Simulation summary

Formula  Space group  Case  Functional  Result
CaMgGe  F-43m  -  DFT-PBEsol  cell volume per atom 25 A^3/atom
Mg7SiN6  Ibam  -  DFT-r2SCAN  centroid of the Mg-projected phonon DOS 317 cm^-1; centroid of the Si-projected phonon DOS 524 cm^-1; centroid of the N-projected phonon DOS 509 cm^-1
MnBO3  C2/c  -  DFT-HSE06  theoretical minimum direct energy gap 2.81 eV; density ρ 4.16 g/cc; formation energy ΔEcp relative to the most competing phases 9 meV per atom
orthorhombic cesium bismuth niobium oxide (CsBiNb2O7)  Pmc21, no. 26  (100) slab, top layer a half-occupied layer of Cs, then O, from the bulk band edges  DFT-r2SCAN  surface electron affinity χ 1.1 eV